Computed values

| formula | symmetry | theory | remark | result |
|---|---|---|---|---|
| cubic Ti2LaRbO6 | #221 | r²SCAN+rVV10 | - | volume of the unit cell (40 atoms) 482.0 Å³; volume per atom 12.05 Å³ |
| rhombohedral In2LaNaI6 | #146 | PET-OMat-S (machine-learned potential) | - | volume of the unit cell (hexagonal axes, Z = 3) 1405 Å³ |
| rhombohedral Mn13Cu11O32 | #155 | r²SCAN+U | - | volume of the unit cell (hexagonal axes, Z = 3) 1725 Å³ |
| Co3Ni3Cu2 | Pmm2 | PBEsol | - | volume of the unit cell 84.96 Å³; number of formula units Z 1 |
| rhombohedral Sn5In6Ni6Co3Rb2 | #160 | r²SCAN+rVV10 | - | volume of the unit cell (hexagonal axes) 1346 Å³; number of atoms in the cell 66 |
| omega-phase zirconium | - | PBEsol | - | volume of the unit cell (3 atoms) 66.59 Å³ |
| orthorhombic Au2Mg | #65 | r2SCAN | - | volume of the unit cell 208.3 Å³; number of atoms in the cell 12 |
| Ga4PSb3 | P-43m | LDA | - | volume of the unit cell 206.7 Å³; number of atoms in the cell 8 |
| CrWOs6 | P-3m1 | PBEsol | - | volume of the unit cell 221.6 Å³; number of atoms in the cell 16; volume per atom 13.85 Å³ |
| orthorhombic Ni2TaHf3 | #42 | PBEsol | - | volume of the unit cell (Z = 4) 399.2 Å³ |
| Zr4O2SbS | P-6m2 | vdW-DF | - | volume of the unit cell 137.4 Å³; number of formula units Z 1; volume per atom 17.18 Å³ |
| rhombohedral GeBi2Se4 | #166 | rVV10 | - | volume of the unit cell (hexagonal axes) 589.9 Å³; number of formula units Z 3 |
| tetragonal Cu4PaSi3 | #123 | r2SCAN | - | volume of the unit cell (8 atoms) 118.7 Å³ |
| tetragonal rubidium hexaiodopalladate | #87 | PBEsol | doubtful: it relaxed to a cell whose proportions differ from the given one's by over 8% | volume of the unit cell (Z = 2) 670.4 Å³; volume per atom 37.24 Å³ |
| trigonal Mg2SrCO | #156 | PBEsol+D3(BJ) | - | volume of the unit cell 74.56 Å³; number of formula units Z 1 |
| Gd8AgGa7O24 | P21/m | r2SCAN | - | volume of the unit cell (80 atoms) 917.6 Å³; volume per atom 11.47 Å³ |
| tetragonal InAg3Zr4 | #123 | HSE06 | - | volume of the unit cell (Z = 1) 162.5 Å³ |
| hexagonal Cu3SrSi2 | #194 | PET-MAD-S 1.6 (machine-learned potential) | - | volume of the unit cell 200.5 Å³; number of formula units Z 2 |
| monoclinic Nb4C4N | #8 | PBE | - | volume of the unit cell 216.5 Å³; number of atoms in the cell 18 |
| trigonal Th2N2Se | #164 | MACE-MPA-0 (machine-learned potential) | - | volume of the unit cell 102.6 Å³; number of atoms in the cell 5 |
| hexagonal PtTb2Ge3 | #191 | r2SCAN | - | volume of the unit cell (Z = 2) 248.2 Å³; volume per atom 20.68 Å³ |
| monoclinic WMo2La3N6 | #12 | PET-OMAD-S (machine-learned potential) | - | volume of the unit cell (24 atoms) 342.5 Å³ |
| monoclinic Al2Sc5Sb7 | #12 | SevenNet-l3i5 (machine-learned potential) | - | volume of the unit cell (28 atoms) 708.9 Å³; volume per atom 25.32 Å³ |
| monoclinic Au7RhTi4 | #12 | HISS | - | volume of the unit cell (Z = 2) 409.0 Å³; volume per atom 17.04 Å³ |